DFT results

Calculations on Bi2Sb4As3Se3 (P-1) with DFT-PBEsol (remark: doubtful: the cell and its end members may not have kept one structure) yield an E_mix (ref. Bi2AsSe and Sb2AsSe, both R-3m) of 2.878 meV atom⁻¹.